First-principles data

Calculations on SbSeS₅ (P1, triclinic) with r²SCAN+SOC yield a S (undoped, 900 K) of -654 μV K⁻¹. Calculations on V₂Ru₃Ir₃ (R-3m, rhombohedral) (applied [0001]–[11-20] shear of +5.4%) with SOGGA yield a density of states N(E) averaged over approximately EF ± 0.2 eV of 0.753 states/eV per atom, a strain energy of 21.05 meV/atom and a tangential stress of 9.358 GPa. Calculations on Zr₆N₅ (C2/m, monoclinic) with anisotropic Eliashberg theory in r²SCAN yield an anisotropic Eliashberg Tc (r2SCAN) of 6.7 K. Calculations on Ca₂ZnSnN (P4/mmm, tetragonal) with DFT (PBEsol) yield a bulk modulus K of 63 GPa. With DFT (r2SCAN), we obtain for La₂MgIr₄As₃ (P-4m2, tetragonal) an average partial charge on lanthanum by Bader partitioning of 1.60 e, an average partial charge on magnesium by Bader partitioning of 1.58 e, an average partial charge on iridium by Bader partitioning of -1.01 e and an average partial charge on arsenic by Bader partitioning of -0.24 e. With r²SCAN+U+rVV10, we obtain for K₂AgFeCl₆ (P2₁/c, monoclinic) a spacing between the uppermost valence band and the next one of like spin of 0.31 eV. Calculations on the tetragonal AlInP₂(112) [zincblende (110)]/trigonal SnSe₂(0001) heterointerface with r²SCAN+rVV10 with HSE06 band edges yield a VBO (AlInP₂ − SnSe₂) of 0.0633 eV and a CBO (AlInP₂ − SnSe₂) of 0.982 eV. Calculations on the Mo vacancy in 2H-MoSe₂ (under the most favorable growth conditions for the defect) with r²SCAN+rVV10 with HSE06 band edges yield a formation energy (charge -4, Fermi level at VBM) of 8.36 eV.